According to r²SCAN+U, SrCaMnRuO6 (P21) has an electric field gradient Vzz at Sr of -4.53 ×10²¹ V/m², a strontium electric field gradient (EFG) asymmetry parameter of 0.73, a size of the Sr NMR quadrupolar coupling CQ of 33.4 MHz, a highest-frequency Sr NQR line of 5.32 MHz, an electric field gradient Vzz at Ca of -1.90 ×10²¹ V/m² and a calcium electric field gradient (EFG) asymmetry parameter of 0.37. According to r²SCAN shifted to the HSE06 gap, MgAgP (F-43m, #216) has an α at 589 nm (direct transitions only) of 11 per μm and a limiting efficiency of a 0.5-micrometre-thick solar cell based on the direct absorption spectrum of 23.3 %.